## FeNi₄Pd₂Pt [Pmmm], Ga on the Ni site (GaNi) (next to 4 Ni, 4 Pd and 4 Pt), 1 out of 16
DFT-PBEsol results
remark: doubtful
net spin magnetization integrated over the cell: 24.68 μ_B